DFT results

r²SCAN+rVV10 predicts that P4/mmm FePt(101)/P3̄m1 CaCd₂Sb₂(0001) (remark: this method failed a lab check: work of separation) has an ideal work of separation of 1.67 J m⁻².
r²SCAN+rVV10 predicts that V₄SiTe₈ (F4̄3m) has a plasma frequency of 1.23 eV, a r.m.s. Fermi speed of 1.34 ×10⁵ m/s, a figure of merit ρ0λ of 90.4 ×10⁻¹⁶ Ω m² and a transport spin polarization Pt of -68 %.
r²SCAN shifted to the HSE06 gap + spin-orbit coupling predicts that LaHPo (P6̄m2) has an ordinary refractive index at 589 nm of 3.67 and a refractive index n in the crystallographic c direction at λ = 589 nm of 3.87.
r²SCAN+rVV10 shifted to the HSE06 gap gives rhombohedral CsGeI₃ a calculated offset of the absorption onset above the band gap of 0.11 eV, an E_onset (direct absorption, α = 10/μm) of 2.00 eV, a direct absorption coefficient at 589 nm of 13 per μm and an ideal solar cell efficiency η (thickness L = 0.5 μm, direct absorption) of 29.3 %.
r2SCAN gives Ag₅La₄Sr (P4/mmm) a 11 component of the elastic stiffness tensor in Voigt notation of 67.7 GPa, a 12 component of the elastic stiffness tensor in Voigt notation of 38.6 GPa, a 13 component of the elastic stiffness tensor in Voigt notation of 38.7 GPa, a 33 component of the elastic stiffness tensor in Voigt notation of 70.5 GPa, a 44 component of the elastic stiffness tensor in Voigt notation of 20.4 GPa and a 66 component of the elastic stiffness tensor in Voigt notation of 22.9 GPa.
r2SCAN predicts that AlTaO4 (C2/m) has a root mean square displacement (RMSD) of O along the crystallographic a axis at 298 K of 0.073 Å, a u_rms(O) along b at 298 K of 0.078 Å and an rms vibrational amplitude of oxygen in the c direction at 298 K of 0.069 Å.
r²SCAN+rVV10 gives Y5Te5Se2 (C2/m) a Fermi-level density of states g(EF) in the presence of SOC of 0.16 per eV per atom.
r²SCAN shifted to the HSE06 gap predicts that GaTlCs₂F₆ (Fm3̄m) has an E_onset (direct absorption, α = 10/μm) of 6.63 eV, a direct absorption coefficient at 589 nm of 0.00 per μm and an ideal solar cell efficiency η (thickness L = 0.5 μm, direct absorption) of 0.0 %.
r²SCAN+rVV10 and r²SCAN gives K7TaAs4 (Pmn21) an electron Fröhlich coupling constant of 3.21, an electron polaron binding energy of 62 meV, a polaron effective mass m*p (electron) of 2.9 mₑ and a ⟨ħω_LO⟩ of 18 meV.
r2SCAN gives W₁₁TaTi₈N₂₀ (Pm) a ρ_calc of 12.03 g/cc, an E_coh per atom of 6.81 eV/atom and a density of states at the Fermi energy of 0.16 per eV per atom.
r2SCAN predicts that ZnO (P63mc) has a 11 component of the elastic stiffness tensor in Voigt notation of 210 GPa, a 12 component of the elastic stiffness tensor in Voigt notation of 133 GPa, a 13 component of the elastic stiffness tensor in Voigt notation of 108 GPa, a 33 component of the elastic stiffness tensor in Voigt notation of 234 GPa and a 44 component of the elastic stiffness tensor in Voigt notation of 36.1 GPa.
HSE06 predicts that Rb2VIBr5 (Imm2) has a max. abs. magnetic moment per V atom (within atomic spheres) of 1.05 Bohr magnetons.
r2SCAN gives CsNaN₂O₆ (C2/c) an energy above hull (E_hull) of 24 meV per atom, an E_coh per atom of 3.85 eV/atom and a ρ_calc of 2.91 g/cc.
r²SCAN+rVV10 gives Ia-3d Gd3Ga5O12(110) on I4/mmm Ba2ZnN2(110) an ideal work of separation of 1.69 J m⁻², a d_min (film–substrate) of 1.95 Å and an interface dipole of 0.81 eV.
r2SCAN predicts that Sn₁₆RbSi₃Sb₃ (R3m) has a magnetization M of 0.0 μB/atom.
r2SCAN gives AlAg₂AsS₄ (P1) a calculated band gap Eg of 1.8 eV.
HSE06 gives Zr(Li) in ferroelectric TaLiO₃ (remark: further charges may be stable) an E(+3/+1) - E_VBM of 4.81 eV and an E_CBM - E(+3/+1) of 0.60 eV.
r²SCAN+rVV10 gives ZnEuBaTe₃ (Cmcm) an EFG Vzz (Ba) of -4.50 ×10²¹ V/m², a barium electric field gradient (EFG) asymmetry parameter of 0.23, a magnitude of e²qQ/h at the Ba site of 25.7 MHz, a max. NQR freq. (Ba) of 12.9 MHz, an EFG Vzz (Eu) of -0.94 ×10²¹ V/m² and a europium electric field gradient (EFG) asymmetry parameter of 0.89.
r2SCAN predicts that Ga₅Co₂Hf (I4/mmm) has a V/N of 14 Å³/atom.
r²SCAN+rVV10 predicts that SnMg₂PBr₃ (P3̄m1) has a ρ_calc of 4.15 g/cc, an energy relative to the most stable decomposition products of 33 meV per atom, an E_coh per atom of 3.34 eV/atom and a density of states at the Fermi energy of 0.07 per eV per atom.
r2SCAN gives Be₂TeS (I4̄2d) a bulk-to-shear modulus ratio of 1.38, a P-wave velocity VP of 6.03 km s⁻¹, a vt of 3.66 km s⁻¹, an average elastic wave velocity vm of 4.04 km s⁻¹, a Debye temperature of 458 K and a glass limit of κ_lat of 1.1 W m⁻¹ K⁻¹.
r2SCAN gives Mg₃CaBa₂F₁₂ (R3̄m) a V/N of 14 Å³/atom.
r²SCAN+rVV10 gives Bi₂SnIn₆ (C2/m) an ε′(633 nm) of -31 and an Im(ε) at 633 nm of 26.
r²SCAN+rVV10 gives Au₂P₂Se₆ (C2/m) a solar absorptivity of the opaque material of 68 %, a fraction of daylight transmitted by a 10-nm-thick film of 54 %, a hyperbolic bandwidth of 0.52 eV and a mean imaginary dielectric constant ε₂ due to interband transitions at wavelengths of 800 to 2500 nm of 8.1.
N12 predicts that TaVIn (Imma) has a formation enthalpy of 0.2 eV/atom.
r2SCAN predicts that Sc3PdZn3Ge2 (P-62m) has an EFG Vzz (Sc) of 1.13 ×10²¹ V/m², a scandium electric field gradient (EFG) asymmetry parameter of 0.33, a magnitude of e²qQ/h at the Sc site of 6.01 MHz, a max. NQR freq. (Sc) of 1.27 MHz, an EFG Vzz (Pd) of 0.94 ×10²¹ V/m² and a palladium electric field gradient (EFG) asymmetry parameter of 0.00.
r2SCAN gives Mg₂K₂Si₂O₇ (P3̄1m) (under 3 GPa) (remark: without LO-TO splitting) a highest phonon wavenumber at q = 0 (without LO–TO splitting) of 956 cm-1.
r2SCAN predicts that RhYO₃ (Pnma) has a root-mean-square displacement of Y along one axis at 0 K of 0.036 Å, a root-mean-square displacement of Rh along one axis at 0 K of 0.029 Å and a root-mean-square displacement of O along one axis at 0 K of 0.054 Å.
HSE06 gives NpTlO₄ (C2/c) a calculated band gap Eg of 3.0 eV.
DD-RSH-CAM predicts that O vacancy in AgZnPO4 (P21) (site 2a at 0.23 0.17 0.68) (remark: further charges may be stable) has an E(+2/0) - E_VBM of 3.07 eV and an E_CBM - E(+2/0) of 3.11 eV.
OFR2 predicts that Ba2HgAuAs2 (P-6m2) has a V/N of 28 Å³/atom.
r2SCAN gives ScY₃ (Imm2) a L* value of 79, a colour parameter a* of 1, a CIELAB b* of -2 and a C*ab of 2.